## SrSb2 (P21/m)
r2SCAN+rVV10 results
electron occupation of the 5s subshell per antimony atom: 1.8
mean energy of the filled antimony 5s states measured from the Fermi level: -9.56 eV
electron occupation of the 5p subshell per antimony atom: 3.8
mean energy of the filled antimony 5p states measured from the Fermi level: -2.91 eV

## trigonal SrSnIrO₆ (P3̄1c)
r2SCAN meta-GGA results
electron occupation of the 5s subshell per tin atom: 0.7
occupied Sn 5s band centre relative to the VBM: -6.34 eV
electron occupation of the 5p subshell per tin atom: 0.8
occupied Sn 5p band centre relative to the VBM: -4.28 eV
electron occupation of the 5d subshell per iridium atom: 6.0
occupied Ir 5d band centre relative to the VBM: -4.81 eV

## monoclinic CuVTe₂ (P2₁/m)
r2SCAN meta-GGA results
electron occupation of the 3d subshell per copper atom: 9.8
mean energy of the filled copper 3d states measured from the Fermi level: -3.01 eV
electron occupation of the 3d subshell per vanadium atom: 3.8
mean energy of the filled vanadium 3d states measured from the Fermi level: -1.83 eV
electron occupation of the 5s subshell per tellurium atom: 1.8
mean energy of the filled tellurium 5s states measured from the Fermi level: -11.79 eV

## tetragonal PaUAs₄ (P4mm)
r2SCAN meta-GGA results
electron occupation of the 6d subshell per protactinium atom: 3.0
electron occupation of the 5f subshell per protactinium atom: 1.7
mean energy of the filled protactinium 5f states measured from the Fermi level: -1.44 eV
electron occupation of the 6d subshell per uranium atom: 2.7
electron occupation of the 5f subshell per uranium atom: 2.9
mean energy of the filled uranium 5f states measured from the Fermi level: -0.83 eV